Calculated properties

| Formula | Symmetry | Theory | Remark | Formation energy from the elements [eV/atom] |
|---|---|---|---|---|
| Zr8P3S9 | R-3m | r²SCAN+rVV10 | - | -1.70 |
| Mo₂O₃ | R3̄c, rhombohedral | r²SCAN+rVV10 | - | -1.93 |
| Ti₄FeRh | P4/mmm, tetragonal | r2SCAN | - | -0.37 |
| Ga₂Al₃As₄N | R3m, rhombohedral | LDA | doubtful: it includes the strain energy of another functional's geometry | -0.39 |